r²SCAN gives HfNbMnFe [P4mm] a T_MFA of 408 K and a Weiss constant θ of 356 K.
r²SCAN predicts that Sr2FeInO5 [Cmc21] has a T_MFA of 502 K, a Weiss constant θ of -502 K, a magnon energy bandwidth of 55 meV and a spin-wave velocity vsw (maximum) of 28 km/s.
r²SCAN gives CoK2S2 [Ibam] a T_MFA of 430 K, a Weiss constant θ of -419 K, a magnon energy bandwidth of 82 meV, a spin-wave velocity vsw (maximum) of 38 km/s and a slowest spin-wave velocity vsw of 1.8 km/s.
r²SCAN predicts that BaSrMnSe3 [Pnma] has a T_MFA of 167 K, a Weiss constant θ of -204 K, a magnon energy bandwidth of 19 meV, a spin-wave velocity vsw (maximum) of 12 km/s and a slowest spin-wave velocity vsw of 1.4 km/s.
r²SCAN predicts that O6Sr2TaTi [P4/mmm] has a T_MFA of 400 K, a Weiss constant θ of 280 K, a magnon energy bandwidth of 687 meV and a spin-wave velocity vsw (maximum) of 58 km/s.